Compound  Symmetry  Theory  Result  expt.
LaTiTe3  No. 12  r2SCAN+rVV10  E above hull 46 meV/atom; atomisation energy per atom 4.66 eV atom⁻¹; density of states at the Fermi energy 0.23 per eV per atom; γ_band 2.65 mJ/(mol K²); ρ 6.31 g/cm^3; energy of formation including the spin-orbit interaction -1.325 eV atom⁻¹  -
silicon diselenide (SiSe2)  No. 9  PET-OMAD-S (machine-learned potential)  wavenumber of the lowest-lying optical phonon at the Brillouin zone centre (negative if imaginary) 34.99 cm^-1; αV/3 (300 K) 15.15 ppm/K; mean Gruneisen parameter ⟨γ⟩ (300 K) 0.646; CP(T = 300 K) 67.53 J/(mol K); entropy (298.15 K) 102.24 J/(mol K)  SiSe2 (phase not stated): standard entropy = 94.2 J/(mol K) (298 K)